Simulation summary

Calculations on PtIn2 (Fm-3m) with MACE-MPA-0 (machine-learned potential) yield a unit-cell volume (12 atoms) of 271.9 Å³.

Calculations on Tb₄Ba₃O₉ (R32) with DFT (r2SCAN) yield a volume of the conventional unit cell (hexagonal axes, Z = 3) of 829.9 Å³.

With N12, we obtain for Al₃TaTi₂ (Cmmm) a unit cell volume (12 atoms) of 191.2 Å³ and a volume per atom of 15.93 Å³.

With DFT (r2SCAN), we obtain for TaHfGe (Pnma) a volume of the unit cell of 217.0 Å³ and a number of formula units Z of 4.

With rev-vdW-DF2, we obtain for MoNbS₃Se (P3m1) a unit cell volume (6 atoms) of 114.9 Å³.

Calculations on AgAl (Pmma) with DFT (PBEsol) yield a unit cell volume (Z = 2) of 64.41 Å³.

With DFT (LDA), we obtain for Al₂Ir₃Mn (P3̄m1) a conventional cell volume of 78.75 Å³ and a number of formula units Z of 1.

With PBE+D3(BJ), we obtain for ZnO (P6422) a unit cell volume of 65.11 Å³ and a number of formula units Z of 3.

Calculations on Nb₂Ti₂C₃N (Cmmm) with DFT (r2SCAN) yield a volume of the conventional unit cell of 169.5 Å³ and a number of atoms in the cell of 16.

With DFT (LDA), we obtain for ordered Ga₀.₂₅Al₀.₇₅N (P4̄3m) a unit cell volume of 83.02 Å³, a number of atoms in the cell of 8 and a volume per atom of 10.38 Å³.

With DFT (r2SCAN), we obtain for Ga₁₀FeLa₂ (I4/mmm) a cell volume (26 atoms) of 501.0 Å³.

With PET-OMat-S (machine-learned potential), we obtain for Pt₇V₅ (C2/m) a cell volume V (Z = 2) of 348.4 Å³ and a volume per atom of 14.52 Å³.

With DFT (PBEsol), we obtain for IrCo₃Ge₄ (C2/m) a cell volume V of 217.5 Å³ and a number of atoms in the cell of 16.

With DFT (r2SCAN), we obtain for SnCu₂Y₂ (Cmmm) a volume of the conventional unit cell of 212.3 Å³ and a number of atoms in the cell of 10.

Calculations on TiFeCo2 (Fm-3m) with MACE-MPA-0 (machine-learned potential) yield a unit cell volume of 196.5 Å³ and a number of formula units Z of 4.

Calculations on cubic antiperovskite Ca₃GeO (Pm3̄m) with DFT (LDA) yield a unit cell volume of 97.72 Å³ and a number of atoms in the cell of 5.

With MACE-MPA-0 (machine-learned potential), we obtain for HfSi₂Ge₃ (I4̄m2) (remark: doubtful: it relaxed to a cell whose proportions differ from the given one's by over 8%) a volume of the unit cell of 283.8 Å³, a number of formula units Z of 2 and a volume per atom of 23.65 Å³.

With DFT (r2SCAN), we obtain for CaY5Cu2Zn2 (P4/mmm) a volume of the conventional unit cell of 247.4 Å³ and a number of formula units Z of 1.

Calculations on RuNbTa₂ (Fm3̄m) with DFT (LDA) yield a conventional cell volume of 256.6 Å³ and a number of formula units Z of 4.

With DFT (LDA), we obtain for AgCuZnSiSe4 (I-4) a unit cell volume (16 atoms) of 346.5 Å³.

Calculations on HgTl (Pm-3m) with DFT (PBEsol) yield a volume of the unit cell of 52.77 Å³ and a number of atoms in the cell of 2.

With DFT (r2SCAN), we obtain for AlFe₈ (R3̄) a volume of the conventional unit cell (hexagonal axes, 27 atoms) of 320.8 Å³ and a volume per atom of 11.88 Å³.

With DFT (r2SCAN), we obtain for Rh₃MgTe₆ (P3̄1c) a volume of the unit cell (Z = 2) of 491.2 Å³.

Calculations on AuCs₃Te₂ (C2/c) with r2SCAN+rVV10 yield a unit cell volume of 1122 Å³ and a number of atoms in the cell of 24.